r2SCAN with hybrid band edges run on Si0.6B0.4O1.8/GaN interface (remark: a learned potential made the glass) finished: hole injection barrier = 2.508 eV
PBEsol+DMFT run on Rh2MnTa (space group P4/mmm) finished: calculated electronic band gap = 0.0 eV
r²SCAN run on Ge0.25Ru0.75O2 (space group P42/mnm), random mixed crystal finished: ΔH_mix = 19.5 meV atom⁻¹, Ω (regular solution model) = 0.311 eV per shared site, ρ = 6.79 g/cm³, relative volume deviation from Vegard's law = 0.8 %
r2SCAN + SOC run on RbAgF3 (space group I4/mcm), electrons (remark: The undoped crystal's own electrons and holes change the coefficient by 10 μV/K or more up to 10²¹ per cm³ at 300 K, up to 10²¹ at 600 K and up to 10²¹ at 900 K, and the second set's often at heavier doping and lower temperature too. Those values hang on the overlap, and on giving electrons and holes the same relaxation time. r2SCAN can close a real gap. HSE06 gives these bands no gap) finished: Seebeck coefficient S at T = 900 K and doping concentration 1e+18 cm⁻³ = -2 μV K⁻¹, Seebeck coefficient S at T = 900 K and doping concentration 1e+19 cm⁻³ = -2 μV K⁻¹, Seebeck coefficient S at T = 900 K and doping concentration 1e+20 cm⁻³ = -3 μV K⁻¹, Seebeck coefficient S at T = 900 K and doping concentration 1e+21 cm⁻³ = -3 μV K⁻¹
r2SCAN+U run on V7Mg3Si5O20 (space group C2/m) finished: modulus of elasticity = 285 GPa
r²SCAN run on SrCu4Ga4 (space group I4/m) finished: principal component of the electric field gradient at the strontium site = 6.05 ×10²¹ V/m², η of the EFG at Sr = 0.00, abs(CQ) for Sr = 44.6 MHz, highest-frequency Sr NQR line = 7.43 MHz, principal component of the electric field gradient at the copper site = 3.84 ×10²¹ V/m², η of the EFG at Cu = 0.12
r2SCAN+rVV10 with HSE06 band edges run on SnS on MoS2 finished: conduction band step from the bottom layer to the top layer = 1.04 eV
r²SCAN run on Rb3Nb3O12B2 (space group P31m) finished: in-plane electron effective mass m*ab = 1.2 m_e, electron mass parallel to the c-axis = 0.52 m_e
evGW0 run on HgGa2O4 (space group Fd-3m) finished: calculated electronic band gap = 2.6 eV
r²SCAN run on Ti2TaPt5 (space group Ibam) finished: heat of formation = -0.9 eV/atom
GGA-PBEsol run on ilmenite-type zinc metasilicate (space group R-3), +1% biaxial strain in the (10-10) plane finished: calculated electronic band gap = 3.7 eV
r2SCAN+rVV10 run on NpSrNa2Cl8 (space group P2/m) finished: Np atomic magnetic moment μ(Np) = 2.86 μB
LDA run on AlGa2Ni4Y(11-20) (space group R-3m), 10.0 Å film finished: N(E) within ~0.2 eV of EF = 0.599 states/eV per atom
LDA run on antiperovskite AlCo3C finished: N(E) within ~0.2 eV of EF = 0.496 states/eV per atom
PBEsol+DMFT run on RhTa5 (space group Cmmm) finished: maximum PM-phase persistent d-shell moment = 0.040 μB, largest equal-time local magnetic moment of any d shell = 1.274 μB, quasiparticle mass enhancement factor m*/mb = 1.015
HSE06+D3 run on gallium arsenide finished: ion-clamped dielectric constant = 10.5 [lab value: electronic permittivity = 10.6 (zincblende, 300 K)]
r²SCAN run on Y dissolved in Ni at 550 K finished: ΔG_seg at grain boundaries = -1.671 eV, grain boundary segregation energy for the lowest-energy site = -1.848 eV, change in crystal volume due to one solute atom = 13.609 Å³
r2SCAN+rVV10 run on Fm-3m Au(100) on P4/nmm BiOBr(001) (remark: this method failed a lab check: work of separation) finished: work of separation per unit area = 0.422 J/m²
Eliashberg theory (on r2SCAN's linear response, with PBEsol's spin-orbit correction) run on Zr4Si3Sb5 (space group P-4m2) finished: γ (r2SCAN, with SOC correction if any) = 10.83 mJ/(mol K²), anisotropic Migdal–Eliashberg critical temperature Tc (r²SCAN, SOC-corrected where applicable) = 0.0 K, total EPC strength = 0.33, Tc (isotropic Migdal–Eliashberg) = 0.0 K, product λ⟨ω²⟩ of EPC constant and mean square phonon frequency in r2SCAN, with any SOC correction = 148 meV², ω_log (r2SCAN, with any SOC correction) = 18.2 meV
PBEsol+DMFT run on chalcopyrite CdGeP2 (space group I-42d), Nb substituting for Ge, 1 in 8 finished: maximum PM-phase persistent d-shell moment = 0.836 μB, largest equal-time local magnetic moment of any d shell = 1.798 μB
r2SCAN+rVV10 run on UNa5Se5 (space group C2/m) finished: energy above the hull (EAH) = 30 meV atom⁻¹, cohesive energy Ec = 3.64 eV/atom, ρ = 4.14 g/cm³, formation enthalpy with spin-orbit coupling = -1.356 eV/atom
HSE06 + SOC run on SnNa4O3 (space group Cc), conduction-band electrons finished: Seebeck coefficient S at T = 900 K and doping concentration 1e+18 cm⁻³ = -683 μV K⁻¹, Seebeck coefficient S at T = 900 K and doping concentration 1e+19 cm⁻³ = -485 μV K⁻¹, Seebeck coefficient S at T = 900 K and doping concentration 1e+20 cm⁻³ = -288 μV K⁻¹, Seebeck coefficient S at T = 900 K and doping concentration 1e+21 cm⁻³ = -110 μV K⁻¹
r²SCAN run on V2Mo3Ru (space group I41/amd) finished: absorption cross section per unit volume of a small sphere in water from 400 to 700 nm = 8.1 μm²/μm³, absorption cross section per unit volume of a small sphere in water from 700 to 1350 nm = 3.9 μm²/μm³
r2SCAN+rVV10 run on melt-quenched amorphous In0.82Mg0.18Ox (remark: a learned potential made the glass) finished: mass density = 6.42 g/cm³